Calculated properties

According to r²SCAN+rVV10, Li4UO5 [I4/m] has a computed band gap of 2.35 eV.

At the r²SCAN level, AcPdSn [Imm2] (remark: metallic, and in good metals electrons carry most of the heat) shows a Debye sound velocity of 1.91 km s⁻¹, a longitudinal sound velocity along the fastest direction of 3.67 km s⁻¹, a speed of the slowest acoustic mode in its slowest direction of 1.55 km s⁻¹, an acoustic impedance Z (polycrystal) of 30.8 MRayl and a minimum lattice thermal conductivity at 300 K (Cahill model) of 0.41 W m⁻¹ K⁻¹.

At the r²SCAN level, DyPd2In [#225] shows a volumetric mass density of 10.63 g/cm3, an E_compound − E_competing phases of 6 meV per atom and an electronic DOS g(E_F) of 0.48 per eV per atom.

According to r²SCAN, NaFe(SeO4)2 [#12] has a volumetric mass density of 3.78 g/cm3, an E_compound − E_competing phases of -25 meV per atom and a cohesive energy of the solid of 3.90 eV atom⁻¹.